Calculated properties

## C₅H₅BrNO₄Re (P-1, triclinic), external pressure of 1 GPa
rVV10 results
distance from Br to its farthest first-shell neighbor: 1.902 Å
volume change: -5.255 %